Simulation summary

r2SCAN gives HoIrGe2 [Immm] an rms displacement u_rms of Ho along [100] at T = 298 K of 0.081 Å, a r.m.s. amplitude of vibration of holmium parallel to the b axis at 298 K of 0.081 Å, an rms displacement of Ho along c at 298 K of 0.083 Å, an rms displacement u_rms of Ir along [100] at T = 298 K of 0.068 Å, a r.m.s. amplitude of vibration of iridium parallel to the b axis at 298 K of 0.059 Å and an rms displacement of Ir along c at 298 K of 0.069 Å.
HSE06 gives Pt substituting for Mg in ilmenite-type MgGeO3 [R-3] (1 in 8) (remark: doubtful: it includes the strain energy of another functional's geometry) an energy of substitution of 7.60 eV.
r2SCAN+rVV10 gives GeTa2Te6 [P-1] a net magnetization of 0.00 Bohr magnetons per atom.
HSE06 predicts that ordered PbS0.2Se0.4Te0.4 [Imm2, No. 44] has a computed minimum direct band gap of 0.819 eV.
r2SCAN+rVV10 predicts that C6H10ClN3 [C2/c, No. 15] has an electric field gradient (EFG) Vzz at chlorine nuclei of 2.11 ×10²¹ V/m², an asymmetry parameter of the electric field gradient at Cl of 0.22, a magnitude of the Cl quadrupole coupling constant of 4.16 MHz and a frequency of the uppermost Cl NQR line of 2.10 MHz.
r2SCAN gives Ca3Pd9AuB2 [P-3m1, No. 164] a n(Pd 4d) per atom summed over filled states of 9.4, an occupied Pd 4d band center relative to the Fermi level of -2.96 eV, a n(Au 5d) per atom summed over filled states of 9.7, an occupied Au 5d band center relative to the Fermi level of -4.37 eV, a n(B 2p) per atom summed over filled states of 2.4 and an occupied B 2p band center relative to the Fermi level of -4.64 eV.
PBEsol predicts that Cs4TaSb3N8 [P-4, No. 81] has a formation energy of -0.11 eV atom⁻¹.
r2SCAN predicts that TaMn4Zn [F-43m, No. 216] has a net magnetization of 0.00 Bohr magnetons per atom.
r2SCAN+rVV10 gives non-crystalline Al-Zr-O (cation ratio Al:Zr = 80:20) (remark: a learned potential made the glass; this method failed its lab check; its conductivities tend to be low) an AF thermal conductivity at 100 K of 0.514 W/m·K, an AF thermal conductivity at 150 K of 0.805 W/m·K, an AF thermal conductivity at 200 K of 1.03 W/m·K, an AF thermal conductivity at 250 K of 1.20 W/m·K, an AF thermal conductivity at 400 K of 1.48 W/m·K and an AF thermal conductivity at 500 K of 1.57 W/m·K.
r2SCAN predicts that Ho2OSeF2 [P6_3/m, No. 176] has an ab-plane hole mass of 19 m_e and a mh* along c of 0.37 m_e.
r2SCAN+rVV10 predicts that P4/nmm TaMoN(001) on F-43m AlSb(100) (remark: this method failed a lab check: work of separation) has a work of separation of 1.41 J/m^2.
HSE06 gives Pd2CuZn [P-1, No. 2] a computed bandgap energy of 0.00 eV.
r2SCAN gives Y8Ge5Sb [I-4] a mean Bader atomic volume of yttrium of 17.3 Å^3, a mean Bader atomic volume of germanium of 35.2 Å^3 and a mean Bader atomic volume of antimony of 39.5 Å^3.
r2SCAN gives Sr3ZnAl3Ge2 [P-62m, No. 189] an electronic DOS at the Fermi energy of 0.33 per eV per atom.
r2SCAN+rVV10 gives C13H15Cl4N3O2Sn [P-1, No. 2] a computed spin-orbit-corrected direct band-gap energy of 2.54 eV.
r2SCAN predicts that CeZnGeO [P4/nmm, No. 129] has a shortest Ce–O distance of 2.34 Å and a shortest Zn–Ge distance of 2.55 Å.